Calculated properties

Compound & Symmetry & System & Method & Remark & Result \\
\hline
Sr6Rh5O15 (21-31) & R32, rhombohedral & outermost layer O (out of RhO2), subsurface Sr (out of SrO), a half layer of O, Rh, SrO, RhO, 2 O and RhO2, from the bulk band edges & HSE06 & - & CBM depth below vacuum 3.3 eV \\
Zn3Hg2S4Te & Imm2, orthorhombic & - & r2SCAN & - & formation energy -0.6 eV/atom \\
zinc-blende BeSe & F-43m, cubic & - & r²SCAN + SOC & - & ΔSO 0.43 eV; valence-band spin splitting Δv 0.00 meV; SOC-induced conduction-band spin splitting 0.00 meV \\
K3Na2TiF9 & P-3m1 & - & r²SCAN shifted to the HSE06 gap & - & RI at 589 nm (polarization ⊥ c) 1.45; refractive index along the c axis at 589 nm 1.46 \\
Mg3Y4Co2 & P2/m, monoclinic & - & PBEsol & - & V/N 23 Å³/atom \\
MnSn2TaO8 & Immm, orthorhombic & - & r2SCAN & - & maximum local spin moment 3.475 μ_B \\
double perovskite Cs2AgAsCl6 & - & cell parameters taken from Cs2AgSbCl6 & LDA & - & theoretical lowest direct bandgap 2.171 eV \\
VAu4 & I4/m, tetragonal & - & r2SCAN & - & one-dimensional r.m.s. amplitude of vibration of vanadium atoms at 298 K 0.087 Å; one-dimensional r.m.s. amplitude of vibration of gold atoms at 298 K 0.089 Å \\
Mg9InGa2 & P4/mmm, tetragonal & - & r2SCAN & - & bulk elastic modulus 47 GPa \\
Hf2GaB6 & P6/mmm & - & PBEsol & - & formation energy -0.5 eV/atom \\
CaPbCu2F8 & I-4, tetragonal & - & r2SCAN & - & effective hole mass parallel to the ab plane 2.7 m_0 \\
CaFe2(HPO4)(PO4)2 & P21/c & - & r²SCAN+U & - & electron density-of-states effective mass 26 m_0; effective DOS Nc (T = 300 K) 3.3e+21 cm⁻³; energy of the next same-spin conduction band above the lowest conduction band 0.00 eV; hole effective mass 7.4 m_0; m*_DOS,h 7.0 m_0; effective valence band density of states (300 K) 4.7e+20 cm⁻³ \\
Ruddlesden-Popper Ca2MnO4 & I41/acd, tetragonal & - & r²SCAN+U & - & maximum phonon frequency 842 cm⁻¹; average phonon wavenumber 348 cm⁻¹; θD (from mean phonon frequency) 667 K; widest gap in the phonon density of states 0 cm⁻¹; vibrational zero-point energy 64.6 meV per atom; heat capacity per unit mass at constant volume and 298 K 0.683 kJ/(kg K) \\
ZrPt9Sn2 & P4/mmm, tetragonal & - & r2SCAN & - & avg. Bader vol. (Zr) 11.3 Å³; avg. Bader vol. (Pt) 17.4 Å³; avg. Bader vol. (Sn) 13.7 Å³ \\
glassy Si–B–O (29.4 at.% Si, 4.8 at.% B and 65.9 at.% O) & - & - & r²SCAN+rVV10 & a learned potential made the glass & clamped-ion relative permittivity 2.14; ε(0) 3.73 \\
ZnZr4In5 & P4/mmm, tetragonal & - & r²SCAN+SOC & - & V/N 21 Å³/atom \\
Mg5Rh2Ir & I4/mmm, tetragonal & - & r2SCAN & - & worst-axis ρ0λ 19.2 ×10⁻¹⁶ Ω m² \\
9R-BaSiO3 & - & point defect N_O, 9e site (0.5, 0, 0) & r²SCAN with HSE06 band edges & - & no-phonon line energy for electron trapping by the defect in charge state 0 3.51 eV; lattice reorganization energy λ (e⁻ capture, initial q = 0) 1.31 eV; ⟨ħω⟩ (e⁻ capture, initial q = 0) 68 meV; S (Huang–Rhys, lower bound) for e⁻ capture at q = 0 19.4; classical barrier height Eb for radiationless electron capture at defect charge 0 0.93 eV; PL peak position for radiative electron capture by the 0 charge state 2.20 eV \\
CaNiGaSi & R3m, rhombohedral & - & r2SCAN & - & DOS at the Fermi level 0.38 per eV per atom \\
MgMo2O4 & Fd-3m, cubic & temp. 600 K & r²SCAN+U & - & phonon thermal conductivity 12 W m⁻¹ K⁻¹; lattice thermal conductivity without isotope scattering 13 W m⁻¹ K⁻¹; κ_lat (grain size 100 nm) 7.3 W m⁻¹ K⁻¹; lattice thermal diffusivity αL 3.9 mm²/s; constant-volume volumetric heat capacity ρc_v 3.17 MJ/(m³ K); mode-heat-capacity-weighted average anharmonic linewidth as a percentage of frequency 1.2 \\
Im-3m Mo(100) on P63mc GaN(10-10) & - & - & r²SCAN+rVV10 with HSE06 band edges & this method failed a lab check: a barrier's change between two metals on one substrate & ΦBn 1.16 eV; ΦBp 2.04 eV \\
Ba2TiSnO6 (110) & Fm-3m, cubic & - & r2SCAN & - & E_surf 1.3 J m-2 \\
B2AsSb & P-4m2 & +3% shear strain between [100] and [001] & evGW0@PBEsol & - & theoretical lowest direct bandgap 1.361 eV \\
β-Ga2O3 & - & point defect Mn_Ga & r²SCAN, against HSE06's band edges & - & donor transition level below the conduction band minimum 1.49 eV; acceptor ionisation energy (EA − EV) 3.68 eV; ionization energy of the deepest defect level, measured from the nearer band edge 1.49 eV \\
Na2MgZrSeS3 & P1, triclinic & - & PET-OMAD-S (machine-learned potential) & - & formation energy -1.4 eV/atom \\
LaPt2B & P6222 & (10-10) surface, ending in half a plane of LaB over 2 Pt & r2SCAN & - & E_surf 1.5 J m-2 \\
Mg3Rh2Cu & Cmmm, orthorhombic & - & r2SCAN & - & spectral width of the hyperbolic regime 0.00 eV; mean imaginary part of the interband dielectric function from 800 to 2500 nm 37 \\
Sc6IrSb2 & P-62m, hexagonal & - & r2SCAN & - & unscreened plasma frequency 1.92 eV; rms band velocity at the Fermi level 2.46 ×10⁵ m/s; ρ0λ product 34.4 ×10⁻¹⁶ Ω m²; ħω_p,min 1.39 eV; ωp,max 2.69 eV; ρλ along the most favorable axis 17.9 ×10⁻¹⁶ Ω m² \\
Sr2Cu(BO3)2 & C2/m, monoclinic & temp. 300 K & r2SCAN & - & median mean free path of heat carriers 9.7 nm; median group velocity of heat-carrying phonons 2.8 km/s; median τ of heat-carrying phonons 3.3 ps \\
BaAu & Pnma & (100) surface, ending in Ba over Au & r2SCAN & - & outward relaxation of surface Ba atoms relative to the slab center -0.09 Å \\
NbMoMn3P5 & Pmc21 & - & r²SCAN+rVV10 & - & volumetric mass density 5.83 g cm⁻³; energy above the lowest-energy combination of other phases 51 meV per atom; cohesive energy 4.77 eV/atom; electronic DOS g(EF) 0.43 per eV per atom \\
Ca5Sn2As6 & Pbam, orthorhombic & point defect Al_Sn, at the allowed chemical potentials that minimize its formation energy & r²SCAN+rVV10 with HSE06 band edges & - & charge-state 0 formation energy (EF at the VB maximum) 0.30 eV; charge-state -1 formation energy (EF at the VB maximum) 0.31 eV \\